r²SCAN+rVV10 gives MgTiN2 in R-3m a formation energy of -1.63 eV/atom.